MgSeTe (18.75% Te)/AlAsSb (31.25% Sb) interface, pseudomorphic on InP(110); HSE06 + SOC (remark: this method failed a lab check: barrier for electrons); electron barrier from the first layer into the second: 0.002 eV
β-(Al0.125Ga0.875)2O3/β-AlGaO3 interface, pseudomorphic on β-(Al0.125Ga0.875)2O3(010); a dielectric-dependent hybrid + SOC; electron barrier from the first layer into the second: 0.840 eV; calculated first layer's gap: 5.310 eV; calculated second layer's gap: 6.194 eV
InAlSb (25% In)/AlSb interface, pseudomorphic on In₀.₂₅Al₀.₇₅Sb(001); HSE06 + SOC; electron barrier from the first layer into the second: -0.115 eV; hole barrier from the first layer into the second: 0.068 eV; calculated first layer's gap: 1.417 eV; calculated second layer's gap: 1.371 eV
AlAs/AlGaAs (31.25% Al) interface, pseudomorphic on GaAs(110); HSE06 + SOC; electron barrier from the first layer into the second: 0.152 eV; hole barrier from the first layer into the second: -0.402 eV; calculated first layer's gap: 1.969 eV; calculated second layer's gap: 1.719 eV